Calculated properties

r2SCAN+U run on RhCrLi4O6 [P1, No. 1] finished: energy above the hull (EAH) = 22 meV/atom, density = 4.44 g/cm^3
r2SCAN+rVV10 and r2SCAN run on MgCaBaP2 [Cmc21, No. 36] finished: max. thickness-shear k² = 7.5 %, maximum effective transverse piezoelectric coefficient e_31,f = 0.87 C m⁻², energy-harvesting figure of merit FOM_max = 4.7 GPa
r2SCAN+rVV10 run on cubic antiperovskite Ca3PN(110)/cubic Li3Sb(110) finished: work of interfacial separation = 0.92 J m-2, shortest distance across the interface = 2.01 Å, interfacial dipole energy = -1.87 eV
r2SCAN+rVV10 run on TaRb3Po2S2 [Fmm2, No. 42] finished: density-of-states mass of conduction electrons = 1.3 m0, 300 K effective density of conduction-band states N_C = 3.5e+19 cm⁻³, E_CB2 − E_CB1 = 0.19 eV, hole effective mass = 0.91 m0, hole density-of-states effective mass = 2.2 m0, valence-band effective DOS at 300 K = 8.2e+19 cm⁻³
PBEsol run on Pd4S [P-421c] finished: heat of formation = -0.24 eV atom⁻¹ [experiment: formation enthalpy = -69.036 kJ/mol (298 K)]
r²SCAN run on Ga6Zn12Au [R-3, No. 148] finished: hyperbolic window width = 0.00 eV, mean imaginary dielectric constant ε₂ due to interband transitions at wavelengths of 800 to 2500 nm = 93
r²SCAN run on Na2Ba3(CN2)4 [P21/c] finished: energy spacing of the two uppermost valence bands = 0.00 eV
r²SCAN run on W2Sr3O9 [C2/c, No. 15] finished: K_0 = 107 GPa
HSE06 run on cobalt(III) phosphate [Cmcm, No. 63] finished: computed band gap E_g = 2.74 eV
HSE06 run on BaCd(SeO3)2 [Pnma] finished: computed smallest direct band-gap energy E_g,dir = 4.66 eV, computed SOC-corrected band gap = 4.64 eV
r²SCAN run on ZrOSe [P213] finished: energy above the hull (EAH) = 34 meV/atom, E_coh per atom = 6.31 eV atom⁻¹, density = 6.19 g/cm^3
r²SCAN run on Mn5Ga6 [C2/m] finished: maximum spin moment within an atomic sphere = 3.54 μB